Computed values

We ran r²SCAN+rVV10 on F6H5O2Sb (space group No. 2) and found that its energy above the hull (EAH) is 0.0 meV per atom, its cohesive energy is 3.66 eV/atom, its mass per unit volume is 3.13 g/cm^3 and its ΔHf (incl. SOC) is -1.835 eV/atom.